First-principles data

| Compound | Symmetry | Theory | Remark | Result |
|---|---|---|---|---|
| Au₂Ag | P3̄m1, No. 164 | EAM (force field) | - | volume of the conventional unit cell 50.63 Å³; number of atoms in the cell 3; volume per atom 16.88 Å³ |
| IBr | Cmcm | BEEF-vdW | doubtful: it relaxed to a cell whose proportions differ from the given one's by over 8% | volume of the conventional unit cell (8 atoms) 368.8 Å³; volume per atom 46.10 Å³ |